TlPbInCl6 (P312) | r2SCAN+rVV10 | 6s-projected electron count per Tl site in the occupied bands: 2.0 | centre of gravity of the occupied Tl 6s states with respect to the top of the valence band: -2.76 eV | 6p-projected electron count per Tl site in the occupied bands: 0.7 | 6s-projected electron count per Pb site in the occupied bands: 2.0 | centre of gravity of the occupied Pb 6s states with respect to the top of the valence band: -5.84 eV | 6p-projected electron count per Pb site in the occupied bands: 1.2
CsAgPb2Cl7 (I-4m2, tetragonal) | r2SCAN+rVV10 | 5p-projected electron count per Cs site in the occupied bands: 6.0 | normalized first moment of the occupied Cs 5p projected density of states about EF: -7.03 eV | 4d-projected electron count per Ag site in the occupied bands: 9.8 | normalized first moment of the occupied Ag 4d projected density of states about EF: -2.32 eV | 6s-projected electron count per Pb site in the occupied bands: 1.8 | normalized first moment of the occupied Pb 6s projected density of states about EF: -6.40 eV
La2MnCrO6 (P-1, triclinic) | r2SCAN+U | 5d-projected electron count per La site in the occupied bands: 1.1 | centre of gravity of the occupied La 5d states with respect to the top of the valence band: -3.84 eV | 4f-projected electron count per La site in the occupied bands: 0.2 | centre of gravity of the occupied La 4f states with respect to the top of the valence band: -2.86 eV | 3d-projected electron count per Mn site in the occupied bands: 4.9 | centre of gravity of the occupied Mn 3d states with respect to the top of the valence band: -4.03 eV
TlAgMnBr5 (C2/c, monoclinic) | r2SCAN+U+rVV10 | 6s-projected electron count per Tl site in the occupied bands: 2.0 | normalized first moment of the occupied Tl 6s projected density of states about EF: -3.48 eV | 6p-projected electron count per Tl site in the occupied bands: 0.8 | 4d-projected electron count per Ag site in the occupied bands: 9.7 | normalized first moment of the occupied Ag 4d projected density of states about EF: -2.82 eV | 3d-projected electron count per Mn site in the occupied bands: 5.2